Within SevenNet-0 (machine-learned potential), Ba2MgS2Br2 (space group I4/mmm) is found to have a volume of the conventional unit cell of 429.0 Å³ and a number of atoms in the cell of 14.